According to r²SCAN+U, Ba<sub>4</sub>CrO<sub>12</sub>Ta<sub>3</sub> (space group Im-3m) has a net magnetisation of 1.0 μB per formula unit.
At the LAK level, MnFeInGa (space group Pmmm) (remark: another spin order may be lower) shows a magnetic moment per formula unit of 6.04 μB.